First-principles data

Ta2YGe2 in I4/mmm by r2SCAN → unit cell volume 193.9 Å³, number of formula units Z 2
Cu2Pt3Ge in Cmmm by HSEsol → unit cell volume (Z = 2) 162.6 Å³
hafnium tritelluride in P2_1/m by PBE → unit cell volume (8 atoms) 246.3 Å³, volume per atom 30.79 Å³
Cs2Fe2IBr5 in Cm by PBEsol → unit cell volume 703.1 Å³, number of formula units Z 2, volume per atom 35.15 Å³
PtRhMnSc in F-43m by r2SCAN → unit cell volume 252.4 Å³, number of formula units Z 4
ZnHgMg2Te4 in Pmm2 by r2SCAN+D3(BJ) → unit cell volume 257.7 Å³, number of formula units Z 1
ZrIBr in Pmn2_1 by rev-vdW-DF2 → unit cell volume 343.1 Å³, number of atoms in the cell 12
Sc2Se3 in R-3m by r2SCAN → unit cell volume (hexagonal axes) 375.5 Å³, number of atoms in the cell 15, volume per atom 25.03 Å³